* CsKCdCl₄ (P2₁/m): r²SCAN+rVV10 shifted to the HSE06 gap refractive index at long wavelengths 1.63, electronic permittivity 2.66, refractive index at 589 nm 1.65, birefringence at long wavelengths 0.024, birefringence at 589 nm 0.025, Abbe number 42
* Bi2Te3 (R-3c): r²SCAN+rVV10 shifted to the HSE06 gap refractive index at long wavelengths 4.60, electronic permittivity 21.1, refractive index at 589 nm 5.12, birefringence at long wavelengths 0.080, birefringence at 589 nm 0.086, onset of direct absorption at 1 per μm 1.15 eV [experiment: Bi2Te3 (R-3m): refractive index = 9 (at 15000 nm); Bi2Te3 (phase not stated): electronic permittivity = 85 (in the basal plane, 15 K, infrared reflectance)]
* Ba₂SrIrO₆ (Fm3̄m): r²SCAN shifted to the HSE06 gap refractive index at long wavelengths 2.29, electronic permittivity 5.23, refractive index at 589 nm 2.65, onset of direct absorption at 1 per μm 2.33 eV, calculated onset above band gap 0.55 eV, onset of direct absorption at 10 per μm 2.42 eV
* NaCo(CO₃)₂ (R3̄): r²SCAN+U shifted to the HSE06 gap refractive index at long wavelengths 1.90, electronic permittivity 3.61, refractive index at 589 nm 1.97, birefringence at long wavelengths 0.341, birefringence at 589 nm 0.386, Abbe number 17
* Na₂LaBiTe₄ (P2/m): r²SCAN shifted to the HSE06 gap with spin–orbit coupling refractive index at long wavelengths 3.16, electronic permittivity 9.99, refractive index at 589 nm 4.32, birefringence at long wavelengths 0.322, birefringence at 589 nm 0.837, onset of direct absorption at 1 per μm 1.56 eV
* CsIn2TiBr6 (Cm): r²SCAN+U+rVV10 shifted to the HSE06 gap refractive index at long wavelengths 2.35, electronic permittivity 5.54, refractive index at 589 nm 2.51, birefringence at long wavelengths 0.371, birefringence at 589 nm 0.645, onset of direct absorption at 1 per μm 1.27 eV
* BiGaS₃ (Ama2): r²SCAN+rVV10 shifted to the HSE06 gap refractive index at long wavelengths 2.72, electronic permittivity 7.39, refractive index at 589 nm 2.97, birefringence at long wavelengths 0.046, birefringence at 589 nm 0.056, onset of direct absorption at 1 per μm 2.70 eV
* Na4CaP2 (R-3m): r²SCAN shifted to the HSE06 gap refractive index at long wavelengths 2.62, electronic permittivity 6.89, refractive index at 589 nm 3.14, birefringence at long wavelengths 0.041, birefringence at 589 nm 0.076, onset of direct absorption at 1 per μm 1.71 eV
* CsCeGeS₄ (P2₁/m): r²SCAN+rVV10 shifted to the HSE06 gap refractive index at long wavelengths 2.03, electronic permittivity 4.12, refractive index at 589 nm 2.08, birefringence at long wavelengths 0.064, birefringence at 589 nm 0.073, Abbe number 31
* RbCuCl4 (P21/c): r²SCAN+rVV10 shifted to the HSE06 gap refractive index at long wavelengths 2.09, electronic permittivity 4.36, refractive index at 589 nm 2.92, birefringence at long wavelengths 0.251, birefringence at 589 nm 1.046, onset of direct absorption at 1 per μm 2.02 eV
* BaHf(PO₄)₂ (P3̄): r²SCAN shifted to the HSE06 gap refractive index at long wavelengths 1.68, electronic permittivity 2.82, refractive index at 589 nm 1.70, birefringence at long wavelengths 0.025, birefringence at 589 nm 0.026, Abbe number 61
* Rb2ZnSnCl6 (P1): r²SCAN+rVV10 shifted to the HSE06 gap refractive index at long wavelengths 1.78, electronic permittivity 3.19, refractive index at 589 nm 1.83, birefringence at long wavelengths 0.037, birefringence at 589 nm 0.048, Abbe number 23
* Y5CoTe4 (I4/m): r²SCAN+rVV10 shifted to the HSE06 gap refractive index at long wavelengths 3.94, electronic permittivity 15.6, refractive index at 589 nm 3.44, birefringence at long wavelengths 0.379, birefringence at 589 nm 0.243, onset of direct absorption at 1 per μm 0.59 eV
* CsLaCoCl6 (C2): r²SCAN+U+rVV10 shifted to the HSE06 gap refractive index at long wavelengths 1.66, electronic permittivity 2.74, refractive index at 589 nm 1.68, birefringence at long wavelengths 0.024, birefringence at 589 nm 0.027, Abbe number 39
* SbSeS5 (P1): r²SCAN+rVV10 shifted to the HSE06 gap refractive index at long wavelengths 2.50, electronic permittivity 6.25, refractive index at 589 nm 2.77, birefringence at long wavelengths 0.207, birefringence at 589 nm 0.305, onset of direct absorption at 1 per μm 2.42 eV
* NaTaSb₂O₈ (Cmmm): r²SCAN shifted to the HSE06 gap refractive index at long wavelengths 1.99, electronic permittivity 3.96, refractive index at 589 nm 2.04, birefringence at long wavelengths 0.163, birefringence at 589 nm 0.181, Abbe number 30